Simulation summary

1. Bi2O2Se (I4/mmm): r²SCAN splitting of the top two valence bands 0.28 eV
2. AgAu4Zn8 (Pmm2): r²SCAN shortest Ag–Zn distance 2.57 Å, shortest Zn–Zn bond length 2.63 Å, shortest Au–Zn distance 2.64 Å
3. Na2ZnP2O7 (P21/c): r²SCAN total magnetic moment per atom 0.00 μ_B/atom
4. Y3Rh4In (P4/mmm): r²SCAN electric field gradient V_zz at Rh 4.14 ×10²¹ V/m², EFG asymmetry parameter η at the Rh site 0.57, electric field gradient V_zz at In -0.97 ×10²¹ V/m², EFG asymmetry parameter η at the In site 0.00, magnitude of the In quadrupole coupling constant 18.1 MHz, highest zero-field quadrupole resonance frequency of the In nuclei 3.01 MHz